DFT results

HgGa2TeSe3 in P1 by r²SCAN+rVV10 → mean atomic volume 27 A^3/atom
BaAl2Se4 in Cccm, at a temperature of 600 K by r²SCAN+rVV10 → ω at 50% κ_ph accumulation (100 nm grains) 51 cm⁻¹, ω at 90% κ_ph accumulation (100 nm grains) 170 cm⁻¹
TlZnSbCl6 in P312 by r²SCAN+rVV10 → average Bader charge of Tl 0.79 e, average Bader charge of Zn 1.24 e, average Bader charge of Sb 1.70 e, average Bader charge of Cl -0.62 e
Rb2YUSe4 in P2/m by r²SCAN+rVV10 → energy above the convex hull 4 meV atom⁻¹, cohesive energy per atom 4.68 eV/atom, ρ 5.42 g cm⁻³, formation energy with SOC -1.810 eV/atom
Ca3BiN (110)/tetragonal barium titanate (110) by r²SCAN+rVV10 → shortest distance across the interface 2.22 Å
Ba2MgC6O6N6(01-12) in R-3, O (out of CO) termination above Ba, C (out of CO) and N, from the bulk band edges by HSE06 hybrid DFT → surface ionisation energy 7.0 eV
BaPdS2 in Cmcm, antisite Pd on the Ba sublattice, at the chemical potential limit most favorable to the defect by r²SCAN+rVV10 with HSE06 band edges → E_form (E_F at midgap) 1.52 eV
Ti5RhZn4 in P4/mmm by r2SCAN meta-GGA → mean atomic volume 15 A^3/atom
GaPOS3 in P1 by r2SCAN meta-GGA → powder d_eff 13.8 pm/V, maximum SHG coefficient d for parallel pump and harmonic polarizations 28.9 pm/V, Miller's ratio 0.347 pm/V
lithiophilite (LiMnPO4) by r²SCAN+U → frequency of the lowest Γ-point optical mode 88 cm⁻¹
Y2PtGe6 in Amm2 by r2SCAN meta-GGA → Y 4d contribution to N(E_F) in states per eV per Y atom 0.31, Pt 5d contribution to N(E_F) in states per eV per Pt atom 0.12, Ge 4s contribution to N(E_F) in states per eV per Ge atom 0.030, Ge 4p contribution to N(E_F) in states per eV per Ge atom 0.18
Cs2RaBr4 in I-42d by r²SCAN+rVV10 shifted to the HSE06 gap → n(0) 1.77, ε_∞ 3.12, real part of the complex refractive index at 589 nm 1.80, long-wavelength Δn 0.008, birefringence at 589 nm 0.008, Abbe's number 36